We ran r²SCAN+SOC on Ti2Ga intermetallic [Cmcm, no. 63] and found that its DOS near EF (about ±0.2 eV) is 0.859 states/eV per atom.
We ran DFT (LDA) on the (110) surface plane of Ag2Cu7 intermetallic [I4/mmm, no. 139] (5.8-Å-thick slab) and found that its DOS near EF (about ±0.2 eV) is 0.289 states/eV per atom.
We ran optPBE-vdW on the (001) surface plane of iron arsenide (FeAs4) [C2/m, no. 12] (18.6-Å-thick slab) and found that its DOS near EF (about ±0.2 eV) is 0.398 states/eV per atom.
We ran r²SCAN+D3(BJ) on the GeOZr3(110) surface [Cmcm, no. 63] (6.7-Å-thick slab) and found that its DOS near EF (about ±0.2 eV) is 0.801 states/eV per atom.
We ran SCAN on PdPtGe [P63mc] (+1.2% biaxial strain in the (0001) plane) and found that its DOS near EF (about ±0.2 eV) is 0.346 states/eV per atom.
When trigonal barium disilicide [P-3m1, no. 164] (uniaxial strain ε = +2.4% along [0001]) is calculated with DFT-PBEsol, the DOS near EF (about ±0.2 eV) is 0.354 states/eV per atom, the average Fermi velocity is 5.988 10⁵ m/s, the E_strained − E_unstrained is 2.804 meV atom⁻¹ and the uniaxial stress σ (positive in tension) is 1.374 GPa.
We ran r²SCAN+D3(BJ) on VZrS3Se [Cm] and found that its DOS near EF (about ±0.2 eV) is 0.321 states/eV per atom, its DOS spin polarization near EF is 85.52 % and its highest spin magnetic moment among all atomic sites is 1.228 μB.
When indium telluride (In3Te4) [R-3m, no. 166] (uniaxial strain ε = +0.75% along [1-100]) is calculated with r²SCAN+D3(BJ)-ATM+SOC, the DOS near EF (about ±0.2 eV) is 0.204 states/eV per atom.
We ran N12 on Mg4La2PtAg [Amm2] and found that its DOS near EF (about ±0.2 eV) is 0.573 states/eV per atom.
We ran TM on W3Ni intermetallic [Pm-3n, no. 223] and found that its DOS near EF (about ±0.2 eV) is 1.020 states/eV per atom.
We ran hybrid DFT (HSE06) on MoPt2 intermetallic [Immm, no. 71] (under biaxial strain of +1% in the (010) plane) and found that its DOS near EF (about ±0.2 eV) is 0.486 states/eV per atom, its average Fermi velocity is 6.355 10⁵ m/s, its E_strained − E_unstrained is 3.725 meV atom⁻¹ and its mean in-plane stress σ∥ (positive = tensile) is 4.061 GPa.
We ran DFT (r2SCAN) on TiCuB [P-3m1] (+3% biaxial strain in the (0001) plane, other dimensions held) (remark: doubtful: the average over energy may be far from the value at the Fermi level itself, and can even change the other way) and found that its DOS near EF (about ±0.2 eV) is 0.422 states/eV per atom.
When CHf3N3Ti [Pmm2, no. 25] (using the Hf3ZrCN3 cell parameters) is calculated with DFT-PBEsol (remark: doubtful: the k-mesh, or the interpolation on it, may be too coarse), the DOS near EF (about ±0.2 eV) is 0.339 states/eV per atom.
When PdCu3Au intermetallic [Cm, no. 8] (pressure: 8 GPa) is calculated with DFT (r2SCAN), the DOS near EF (about ±0.2 eV) is 0.298 states/eV per atom.
When iron titanium silicide (FeTi2Si2) [Immm, no. 71] (shear strain of +4.5% between the [001] and [010] directions) is calculated with r²SCAN+rVV10, the DOS near EF (about ±0.2 eV) is 0.687 states/eV per atom.
When NiCu2Sn [P4/mmm] is calculated with vdW-DF-C09, the DOS near EF (about ±0.2 eV) is 0.450 states/eV per atom and the average Fermi velocity is 6.965 10⁵ m/s.